First-principles data

| compound | space group | method | VB1–VB2 splitting at the VBM [eV] |
|---|---|---|---|
| GaS (gallium(II) sulfide) | R3m, #160 | a calculation of effective masses (r²SCAN on HSE06+D3's structure, without spin-orbit coupling) | 1.65 |